First-principles data

1. Al on GaAs(110): DFT (r2SCAN) interface energy 0.57 J m-2
2. Ta3B4/InAlAs2 (001) interface: DFT (r2SCAN) interface energy 1.82 J m-2
3. Y3Si5 on Si(111), with segregated Ti: DFT (r2SCAN) interface energy 0.16 J m-2
4. Sr/InGaP2 (001) interface: DFT (r2SCAN) interface energy -2.75 J m-2